Within r2SCAN+rVV10, the Pm(0001)/W₂C(101) interface is found to have a work of separation of 4.01 J/m², a shortest distance across of 2.48 Å and a contact potential of -1.11 eV.
Within r2SCAN+rVV10, the Mo₂N(100)/WC(101̄0) interface is found to have a work of separation of 5.97 J/m², a shortest distance across of 2.15 Å and a contact potential of -1.49 eV.
the Sb₂Te₂Se(0001)/cubic CdSe(111)A interface was studied in r2SCAN+rVV10, where its work of separation equals 0.360 J/m², its shortest distance across equals 3.17 Å and its interface dipole equals -0.343 eV.
the Se(101̄0)/AgGaS₂(110) interface was studied in r2SCAN+rVV10, where its work of separation equals 0.24 J/m², its shortest distance across equals 2.75 Å and its interface dipole equals -0.75 eV.
the BaGeO₃(001)/TiO₂(100) [P4₂/mnm] interface was studied in r2SCAN+rVV10, where its work of separation equals 1.07 J/m², its shortest distance across equals 1.97 Å and its interface dipole equals -3.21 eV.
Within r2SCAN+rVV10, the PbSe(100)/KMgH₃(110) interface is found to have a work of separation of 0.578 J/m², a shortest distance across of 2.06 Å and an interface dipole of -0.00375 eV.
Within r2SCAN+rVV10, the ThIr₅(101̄0)/Al(111) interface is found to have a work of separation of 4.04 J/m², a shortest distance across of 2.36 Å and a contact potential of 1.46 eV.
Within r2SCAN+rVV10, the NdZn(110)/Cu₂O(110) interface (remark: this method failed a lab check: work of separation) is found to have a work of separation of 3.86 J/m².
Within r2SCAN+rVV10, P3121 Se(10-10) on Fm-3m Xe(111) is found to have a work of separation of 0.14 J/m², a shortest distance across of 3.88 Å and an interface dipole of 0.08 eV.
Within r2SCAN+rVV10, the Ag(111)/AlF₃(011̄2) interface (remark: this method failed a lab check: work of separation) is found to have a work of separation of 0.36 J/m².
Within r2SCAN+rVV10, the 1T'-MoTe₂(001)/Os(0001) interface is found to have a work of separation of 1.72 J/m², a shortest distance across of 2.65 Å and a contact potential of -0.68 eV.
R3m BaTiO3(11-20) on I41/amd Mg2NF(001) was studied in r2SCAN+rVV10, where its work of separation equals 0.797 J/m², its shortest distance across equals 1.98 Å and its interface dipole equals -0.149 eV.
I4/mcm W5Si3(101) on P212121 BaSiO3(001) was studied in r2SCAN+rVV10 (remark: this method failed a lab check: work of separation), where its work of separation equals 1.48 J/m².
Within r2SCAN+rVV10, the KCl(100)/Ca₄Al₆O₁₃(100) interface is found to have a work of separation of 0.626 J/m², a shortest distance across of 2.40 Å and an interface dipole of -0.255 eV.
Within r2SCAN+rVV10, a Mo(110)/rock salt-structured ZrC(001) stack is found to have a work of separation of 3.46 J/m², a work of adhesion (at most twice the metal's surface energy) of 3.46 J/m², a contact angle of 88 degrees and a spacing of 1.69 Å.
Within r2SCAN+rVV10, the Ba₃W₂O₉(011̄2)/CaS(100) interface is found to have a work of separation of 0.56 J/m², a shortest distance across of 2.28 Å and an interface dipole of -0.31 eV.
Within r2SCAN+rVV10, the SrTiO₃(110)/Mg₂Ge(111) interface is found to have a work of separation of 0.97 J/m², a shortest distance across of 1.94 Å and an interface dipole of 0.58 eV.
the Cu(111)/hexagonal MoS₂(0001) interface was studied in r2SCAN+rVV10 (remark: this method failed a lab check: work of separation), where its work of separation equals 0.849 J/m².
Within r2SCAN+rVV10, the TbHg(111)/Ni₂In₃(101̄0) interface is found to have a work of separation of 2.79 J/m², a shortest distance across of 2.71 Å and a contact potential of -1.56 eV.
Within r2SCAN+rVV10, the Ag₂F(101̄0)/MoN(101̄0) interface is found to have a work of separation of 2.80 J/m², a shortest distance across of 2.13 Å and a contact potential of 0.644 eV.
Within r2SCAN+rVV10, the Hf₃Ge(100)/Cu(100) interface is found to have a work of separation of 3.51 J/m², a shortest distance across of 2.48 Å and a contact potential of -0.88 eV.
Within r2SCAN+rVV10, the Zr(0001)/HfTe₂(0001) interface is found to have a work of separation of 1.55 J/m², a shortest distance across of 2.86 Å and a contact potential of -0.504 eV.
the Ta(110)/WS₂(0001) interface was studied in r2SCAN+rVV10 (remark: this method failed a lab check: work of separation), where its work of separation equals 1.48 J/m².
Ba(110) on MoC(10−11) (tungsten carbide structure) was studied in r2SCAN+rVV10, where its work of separation equals 1.78 J/m², its work of adhesion (at most twice the metal's surface energy) equals 0.80 J/m², its contact angle equals 0 degrees and its spacing equals 2.54 Å.
P-6m2 GaSe(0001) on P42/mnm SnO2(100) was studied in r2SCAN+rVV10, where its work of separation equals 0.325 J/m², its shortest distance across equals 3.09 Å and its interface dipole equals -0.822 eV.
Within r2SCAN+rVV10, the Hf(101̄0)/YN(100) interface (remark: this method failed a lab check: work of separation) is found to have a work of separation of 2.09 J/m².
the RuB₂(110)/Sb₂S₃(100) interface was studied in r2SCAN+rVV10 (remark: this method failed a lab check: work of separation), where its work of separation equals 1.03 J/m².
the TbZn(100)/monoclinic Al₂O₃(100) interface was studied in r2SCAN+rVV10 (remark: this method failed a lab check: work of separation), where its work of separation equals 0.84 J/m².
R-3m CdCl2(0001) on Cmcm InPO4(010) was studied in r2SCAN+rVV10, where its work of separation equals 0.340 J/m², its shortest distance across equals 2.23 Å and its interface dipole equals 0.0705 eV.
Within r2SCAN+rVV10, 6H SiC(0001)B on P42/nmc ZrO2(101) is found to have a work of separation of 2.62 J/m², a shortest distance across of 1.74 Å and an interface dipole of 1.73 eV.
Within r2SCAN+rVV10, the TaN(101̄0) [P6̄m2]/MnSb(101̄0) interface is found to have a work of separation of 0.49 J/m², a shortest distance across of 3.15 Å and a contact potential of 0.87 eV.
the RuIn₃(001)/SrO(100) interface, fit 2 was studied in r2SCAN+rVV10, where its work of separation equals 0.838 J/m², its shortest distance across equals 2.28 Å and its interface dipole equals 2.04 eV.